When GaZrY (P4/nmm, tetragonal) is calculated with r²SCAN, the E_above_hull is 24 meV atom⁻¹, the cohesive energy is 4.73 eV per atom, the DOS at the Fermi level is 0.75 per eV per atom, the band-structure Sommerfeld coefficient γ_band is 5.31 mJ/(mol K²) and the crystallographic density D_x is 5.81 g cm⁻³.
When Sr2Cu3ZnGe4 (P-4m2) is calculated with r²SCAN, the E_above_hull is 30 meV atom⁻¹, the cohesive energy is 3.61 eV per atom, the DOS at the Fermi level is 0.34 per eV per atom, the band-structure Sommerfeld coefficient γ_band is 8.1 mJ/(mol K²) and the crystallographic density D_x is 6.40 g cm⁻³.
When Sn3Au2Ag4 (C2/m, monoclinic) is calculated with r²SCAN, the E_above_hull is 48 meV atom⁻¹, the cohesive energy is 3.14 eV per atom, the DOS at the Fermi level is 0.28 per eV per atom, the band-structure Sommerfeld coefficient γ_band is 6.03 mJ/(mol K²), the crystallographic density D_x is 10.42 g cm⁻³ and the SOC-corrected formation energy is -0.017 eV per atom.
We ran r²SCAN on Ga9Ir2Sc3 (Immm, orthorhombic) and found that its E_above_hull is 51 meV atom⁻¹, its cohesive energy is 4.32 eV per atom, its DOS at the Fermi level is 0.25 per eV per atom, its band-structure Sommerfeld coefficient γ_band is 8.4 mJ/(mol K²), its crystallographic density D_x is 8.29 g cm⁻³ and its SOC-corrected formation energy is -0.613 eV per atom.